orthorhombic Ta$_{5}$Mo$_{3}$ (Pmm2, no. 25) by EAM (force field) -> lowest optical phonon at the zone centre (negative if imaginary) 86.28 cm⁻¹
AcAgOSe (P4/nmm), +1.5% biaxial strain in the (110) plane by DFT (r2SCAN) -> lowest optical phonon at the zone centre (negative if imaginary) 36.19 cm⁻¹, mean electronic relative permittivity 6.314, long-wavelength refractive index (mean over directions) 2.513
rhombohedral ZrTe$_{2}$ (R-3m, no. 166), (0001) biaxial strain, ε = +0.5% by HSE06+D3(BJ) -> lowest optical phonon at the zone centre (negative if imaginary) 105.3 cm⁻¹
trigonal TaNbSiC$_{3}$ (P3m1, no. 156), with the lattice vectors of TaCrSiC$_{3}$ by DFT (r2SCAN) -> lowest optical phonon at the zone centre (negative if imaginary) 64.00 cm⁻¹
Zn2STe (R3m) by DFT-PBEsol -> lowest optical phonon at the zone centre (negative if imaginary) 48.65 cm⁻¹
Ag2BiGaS4 (I-4), on the lattice of Ag2BiGaSe4 by DFT (r2SCAN) -> lowest optical phonon at the zone centre (negative if imaginary) 29.94 cm⁻¹, mean electronic relative permittivity 6.731, long-wavelength refractive index (mean over directions) 2.595, birefringence (extraordinary less ordinary index) 0.085
trigonal NiCu$_{3}$Ga$_{2}$ (P-3m1, no. 164) by DFT (r2SCAN) -> lowest optical phonon at the zone centre (negative if imaginary) 57.55 cm⁻¹
orthorhombic SnGe$_{5}$ (Imm2, no. 44) by GFN1-xTB (tight binding) -> lowest optical phonon at the zone centre (negative if imaginary) 50.94 cm⁻¹
triclinic AlBr$_{2}$I (P-1, no. 2), external pressure of 2 GPa by DFT (LDA) -> lowest optical phonon at the zone centre (negative if imaginary) 52.83 cm⁻¹
orthorhombic Mg$_{4}$SnTe$_{5}$ (Immm, no. 71) by DFT-PBEsol -> lowest optical phonon at the zone centre (negative if imaginary) 48.52 cm⁻¹
cubic AuCuSb (F-43m, no. 216), with the lattice vectors of AuSnSb by DFT (LDA) -> lowest optical phonon at the zone centre (negative if imaginary) -36.80 cm⁻¹
cubic LiZrRuAs (F-43m, no. 216) by DFT-PBEsol -> lowest optical phonon at the zone centre (negative if imaginary) 177.6 cm⁻¹, mean lattice thermal conductivity at 300 K 15.29 W/(m K), mean lattice thermal conductivity at 300 K with a single isotope of each element 16.21 W/(m K)